Calculations on Cs2YbMgF6 [Fm-3m, #225] with PBE yield a density of 5.48 g/cm³, an energy above competing phases of 9 meV/atom and a cohesive energy of 4.40 eV/atom.
Calculations on RbLuMg3Se5 [R3m, #160] with r2SCAN+rVV10 yield a density of 4.43 g/cm³, an energy above competing phases of 26 meV/atom and a cohesive energy of 4.08 eV/atom.
Calculations on Cu3Ru4O12 [Im-3, #204] (no spin) with r2SCAN yield a density of 6.70 g/cm³, a cohesive energy of 4.73 eV/atom and a states at Fermi level of 0.673 per eV per atom.
Calculations on BaCaF4 [Pnma, #62] with r2SCAN yield a density of 4.74 g/cm³, an energy above competing phases of 76 meV/atom and a cohesive energy of 5.41 eV/atom.
Calculations on Cu2NiSnO4 [P2/m, #10] with r2SCAN+U yield a density of 6.29 g/cm³ and an energy above competing phases of 17 meV/atom.
With r2SCAN, we obtain for Tl2NiF6 [Fm-3m] a density of 6.41 g/cm³, an energy above competing phases of 146 meV/atom and a cohesive energy of 3.52 eV/atom.
With PBE, we obtain for Nb3Co2Ni4Ga3 [P-3m1, #164] (no spin) a density of 8.73 g/cm³, a cohesive energy of 5.14 eV/atom and a states at Fermi level of 0.86 per eV per atom.
With r2SCAN+rVV10, we obtain for TlAgCdSe2 [P3m1, #156] a density of 7.29 g/cm³, an energy above competing phases of 34 meV/atom and a cohesive energy of 2.89 eV/atom.
With r2SCAN+D4, we obtain for skippenite (Bi2TeSe2) [R-3m] a density of 7.48 g/cm³ and an energy above competing phases of 41 meV/atom. Experiment gives it a density of 7.94 g/cm³ (tetradymite structure, from X-ray cell).
With r2SCAN, we obtain for MnNiAs2 [P-3m1, #164] a density of 7.10 g/cm³, an energy above competing phases of 24 meV/atom, a cohesive energy of 3.75 eV/atom and a states at Fermi level of 0.48 per eV per atom.
Calculations on Ir2Al3Si [Cm, #8] with r2SCAN yield a density of 9.23 g/cm³, a cohesive energy of 5.70 eV/atom and a states at Fermi level of 0.18 per eV per atom.
Calculations on NaInPo2 [I-42d] with PBE yield a density of 5.34 g/cm³ and a cohesive energy of 2.46 eV/atom.
Calculations on YAgSn2 [P4/mmm, #123] with r2SCAN yield a density of 7.68 g/cm³, an energy above competing phases of 65 meV/atom, a cohesive energy of 3.81 eV/atom and a states at Fermi level of 0.41 per eV per atom.
With r2SCAN+rVV10, we obtain for caesium silver bismuth iodide [P-3m1, #164] a density of 5.24 g/cm³, an energy above competing phases of 7 meV/atom and a cohesive energy of 2.60 eV/atom.
Calculations on vanadium(II) oxide [Fm-3m, #225] with PBE+U yield a density of 5.33 g/cm³. Measurements on VO (NaCl structure, Fm-3m) find a density of 5.6 g/cm³ (about 15% Schottky vacancies, pyknometry).
Calculations on LuTeBr [P2_1/m, #11] with r2SCAN+D4 yield a density of 6.17 g/cm³.